DFT results

Ag2CuF4 (I4/mmm) by r²SCAN+U -> unit cell volume 193.1 Å³, number of atoms in the cell 14
ErLiTe2 (R-3m, #166) by optB86b-vdW -> cell volume V (hexagonal axes) 331.6 Å³, number of atoms in the cell 12
CmO (Fm-3m, #225) by HSEsol (remark: not the ground state) -> unit-cell volume 118.3 Å³, number of atoms in the cell 8
Cd2Si2As3P (C2, #5) by hybrid DFT (HSE06) -> cell volume V 372.0 Å³, number of formula units Z 2
K2Ag2F5 (C2/m) by DFT (r2SCAN) -> cell volume V (Z = 2) 318.1 Å³
Al4LaSi3 (P-3m1, #164) by DFT (r2SCAN) -> volume of the conventional unit cell 355.2 Å³, number of atoms in the cell 16, volume per atom 22.20 Å³
MoNb (Pm-3m, #221) by DFT (r2SCAN) -> cell volume V 33.38 Å³, number of formula units Z 1
Rb3CsTe2 (P-4m2, #115) by DFT-PBEsol -> cell volume V 310.3 Å³, number of formula units Z 1
Nb8Au (I4/mmm) by HSE12s -> conventional cell volume 319.3 Å³, number of formula units Z 2, volume per atom 17.74 Å³
L12 Pd3Cr by SevenNet-l3i5 (machine-learned potential) (remark: not the ground state) -> cell volume V 59.99 Å³, number of atoms in the cell 4
NpHBr2 (P63/mmc, #194) by r²SCAN+rVV10 -> volume of the conventional unit cell 189.8 Å³, number of formula units Z 2
w-indium nitride by AM05 -> unit cell volume 63.76 Å³, number of formula units Z 2
yttrium fluoride (Pmmn, #59) by DFT-PBEsol -> volume of the unit cell (8 atoms) 91.92 Å³, volume per atom 11.49 Å³
Sn2Ge5Si (P3m1, #156) by AM05 -> volume of the conventional unit cell 205.2 Å³, number of formula units Z 1
MnFeIn2 (P4/mmm) by HISS (remark: doubtful: it relaxed to a cell whose proportions differ from the given one's by over 8%) -> volume of the conventional unit cell 75.24 Å³, number of formula units Z 1, volume per atom 18.81 Å³
L12 Co3Ta (Pm-3m, #221) by CHGNet 0.3.0 (machine-learned potential) -> volume of the conventional unit cell (Z = 1) 48.34 Å³, volume per atom 12.09 Å³